Calculated properties

trigonal Ba₃CdSb₂O₉ (P-3m1) / r2SCAN shifted to the HSE06 gap / refractive index at long wavelengths: 2.03 / electronic permittivity: 4.11 / refractive index at 589 nm: 2.13 / birefringence at long wavelengths: 0.017 / birefringence at 589 nm: 0.003 / onset of direct absorption at 1 per μm: 2.58 eV
Cs6CrAs4 (P63mc) / r2SCAN+rVV10 / mean Bader basin volume (Cs): 40.2 Å³ / mean Bader basin volume (Cr): 12.8 Å³ / mean Bader basin volume (As): 42.1 Å³
C4Cl6 (C2/m), at 3 GPa / r2SCAN+D3(BJ) / volume: 19 Å³/atom
CsAlF4·2H2O (C2/c) / r2SCAN / rms displacement along one axis at 298 K (Cs): 0.145 Å / rms displacement along one axis at 298 K (Al): 0.111 Å / rms displacement along one axis at 298 K (O): 0.144 Å / rms displacement along one axis at 298 K (H): 0.168 Å / rms displacement along one axis at 298 K (F): 0.143 Å
monoclinic Ni₅Ge₃ (nickel germanide) (C2/c), 300 K / r2SCAN / cubic forces at classical thermal displacements percent of harmonic: 20 / four phonon percent of heat carrying phonons scattering: 18 / tunnelling percent of conductivity: 37
orthorhombic B₄Al₂N₃P₃ (C222) / MACE-MPA-0 (machine-learned potential) (remark: doubtful: it relaxed to a cell whose proportions differ from the given one's by over 8%; without LO-TO splitting) / highest zone-center phonon frequency: 573 cm-1
tetragonal CdZnSi₂As₄ (I-4), 300 K / r2SCAN / median free path (heat carriers): 250 nm / median speed (heat carriers): 2.5 km/s / median lifetime (heat carriers): 86 ps
silicon potassium oxide glass (K/(Si+K) = 0.29) / r2SCAN+rVV10 (remark: a learned potential made the glass; this method failed its lab check; its conductivities tend to be low) / Allen-Feldman thermal conductivity (600 K): 0.766 W/(m K)
tetragonal Sr₄SSe₃ (P4/mmm) / PBEsol / lowest optical phonon at the zone centre (negative if imaginary): 50.18 cm⁻¹ / mean electronic relative permittivity: 5.282 / mean linear thermal expansion coefficient at 300 K: 14.46 10⁻⁶/K / thermal expansion coefficient across the c axis at 300 K: 15.09 10⁻⁶/K / thermal expansion coefficient along the c axis at 300 K: 13.18 10⁻⁶/K / mean Grüneisen parameter at 300 K: 1.477
Fe2AuNi4 (Imm2) / HSE06 / calculated band gap: 0.0 eV
Ag2CdF4 (Cmmm) / r2SCAN / volume: 17 Å³/atom
monoclinic Tm₅(BO₃)₂F₉ (C2/c) / r2SCAN / mean electron effective mass: 0.95 m_e
Na2Ca3Al2F14 (I213) / r2SCAN / highest phonon frequency: 685 cm-1 / highest longitudinal phonon frequency at gamma: 685 cm-1 / mean phonon frequency: 299 cm-1 / Debye temperature of the mean phonon frequency: 573 K / widest phonon gap: 72 cm-1 / zero point energy: 55.5 meV/atom
Bi2MgFeO6 (R3) / r2SCAN+U / energy above hull: 78 meV/atom / density: 7.85 g/cm³ / formation energy with spin-orbit coupling: -1.580 eV/atom
monoclinic NaCaBe₂(BO₃)₂F (Cc) / r2SCAN (remark: signs depend on the cell's orientation) / Pockels coefficient (r53): -0.31 pm/V / Pockels coefficient (r21): 0.23 pm/V / Pockels coefficient (r31): -0.20 pm/V / Pockels coefficient (r33): 0.10 pm/V
monoclinic La₆C₂NSe₃ (C2/m) / r2SCAN / elastic constant (C11): 140 GPa / elastic constant (C12): 59.8 GPa / elastic constant (C13): 59.6 GPa / elastic constant (C22): 141 GPa / elastic constant (C23): 59.9 GPa / elastic constant (C33): 154 GPa